First-principles data

## triclinic C16H12F3NO3 (space group P-1, No. 2)
r2SCAN+rVV10 shifted to the HSE06 gap results
refractive index at 589 nm (at 4° from a): 1.53
refractive index at 589 nm (at 30° from c): 1.89
refractive index at 589 nm (at 40° from b): 2.64

## SrThV2O8 (space group I-4m2)
r2SCAN shifted to the HSE06 gap results
refractive index at 589 nm (across c): 1.99
refractive index at 589 nm (along c): 2.17

## Au(AsF6)2 (space group P-1)
r2SCAN+rVV10 shifted to the HSE06 gap results
refractive index at 589 nm (at 38° from c): 1.50
refractive index at 589 nm (at 30° from b): 1.57
refractive index at 589 nm (at 53° from c): 1.58

## Rb2SbF5 (space group Cmcm)
r2SCAN shifted to the HSE06 gap results
refractive index at 589 nm (along a): 1.60
refractive index at 589 nm (along b): 1.54
refractive index at 589 nm (along c): 1.59

## orthorhombic MnInBr3 (space group Pnma, No. 62)
r2SCAN+U+rVV10 shifted to the HSE06 gap results
refractive index at 589 nm (along a): 2.36
refractive index at 589 nm (along b): 2.38
refractive index at 589 nm (along c): 2.31

## BaSrGa4O8 (space group Imm2)
r2SCAN shifted to the HSE06 gap results
refractive index at 589 nm (along a): 1.77
refractive index at 589 nm (along b): 1.80
refractive index at 589 nm (along c): 1.79

## monoclinic Rb3Sr2RhO6 (space group C2/m, No. 12)
r2SCAN shifted to the HSE06 gap results
refractive index at 589 nm (at 31° from a): 0.71
refractive index at 589 nm (at 35° from b): 1.58
refractive index at 589 nm (at 45° from c): 1.85

## natrochalcite-type NaNi2Mo2O10H3
r2SCAN+U shifted to the HSE06 gap results
refractive index at 589 nm (along b): 1.98
refractive index at 589 nm (at 17° from c): 1.98
refractive index at 589 nm (at 42° from a): 2.08

## C13H17ClN4O (space group P-1)
r2SCAN+rVV10 shifted to the HSE06 gap results
refractive index at 589 nm (at 34° from b): 1.53
refractive index at 589 nm (at 32° from a): 1.80
refractive index at 589 nm (at 42° from c): 1.99

## CdZnGe2P4 (space group I-4)
r2SCAN shifted to the HSE06 gap results
refractive index at 589 nm (across c): 3.69
refractive index at 589 nm (along c): 3.77

## triclinic GaAtBr (space group P1, No. 1)
r2SCAN shifted to the HSE06 gap+SOC results
refractive index at 589 nm (at 39° from b): 2.39
refractive index at 589 nm (at 37° from c): 2.66
refractive index at 589 nm (at 29° from a): 2.71

## orthorhombic K4Mg2PbSn (space group Amm2, No. 38)
r2SCAN shifted to the HSE06 gap results
refractive index at 589 nm (along a): 3.18
refractive index at 589 nm (along b): 1.97
refractive index at 589 nm (along c): 2.87

## tetragonal Cd2Ge7O16 (space group P-4b2, No. 117)
r2SCAN shifted to the HSE06 gap results
refractive index at 589 nm (across c): 1.85
refractive index at 589 nm (along c): 1.84

## monoclinic Sb4(P2Se6)3 (space group P2_1/c, No. 14)
r2SCAN+rVV10 shifted to the HSE06 gap results
refractive index at 589 nm (at 8° from c): 3.38
refractive index at 589 nm (along b): 3.72
refractive index at 589 nm (nearly perpendicular to the bc plane): 3.74

## monoclinic C15H16N2O5 (space group P2_1, No. 4)
r2SCAN+rVV10 shifted to the HSE06 gap results
refractive index at 589 nm (along b): 1.60
refractive index at 589 nm (nearly perpendicular to the bc plane): 1.85
refractive index at 589 nm (at 4° from c): 2.01

## Ag2NpO4 (space group C2/m)
r2SCAN shifted to the HSE06 gap results
refractive index at 589 nm (along c): 2.42
refractive index at 589 nm (perpendicular to the bc plane): 2.70
refractive index at 589 nm (along b): 2.76

## Ti3W(PO4)6 (space group R3)
r2SCAN shifted to the HSE06 gap results
refractive index at 589 nm (across c): 1.93
refractive index at 589 nm (along c): 1.91

## orthorhombic NaCaNbO4 (space group Cmcm, No. 63)
r2SCAN shifted to the HSE06 gap results
refractive index at 589 nm (along a): 1.80
refractive index at 589 nm (along b): 1.86
refractive index at 589 nm (along c): 1.83

## hexagonal Ag8Cr3O12I2 (space group P6_3/m, No. 176)
r2SCAN shifted to the HSE06 gap results
refractive index at 589 nm (across c): 2.77
refractive index at 589 nm (along c): 2.70

## orthorhombic Ba2BiScO5 (space group Cmc2_1, No. 36)
r2SCAN shifted to the HSE06 gap+SOC results
refractive index at 589 nm (along a): 2.33
refractive index at 589 nm (along b): 2.21
refractive index at 589 nm (along c): 2.23

## orthorhombic Ra2ThO4 (space group Pbam, No. 55)
r2SCAN shifted to the HSE06 gap results
refractive index at 589 nm (along a): 1.97
refractive index at 589 nm (along b): 1.97
refractive index at 589 nm (along c): 2.01

## monoclinic Sr2VO3(PO4) (space group Cm, No. 8)
r2SCAN shifted to the HSE06 gap results
refractive index at 589 nm (at 24° from a): 1.74
refractive index at 589 nm (at 35° from c): 1.78
refractive index at 589 nm (along b): 1.79

## SrMn3(PO4)3 (space group Imma)
r2SCAN+U shifted to the HSE06 gap results
refractive index at 589 nm (along a): 3.00
refractive index at 589 nm (along b): 1.84
refractive index at 589 nm (along c): 1.73

## orthorhombic BiAlSe3 (space group Ama2, No. 40)
r2SCAN shifted to the HSE06 gap+SOC results
refractive index at 589 nm (along a): 4.02
refractive index at 589 nm (along b): 3.80
refractive index at 589 nm (along c): 3.84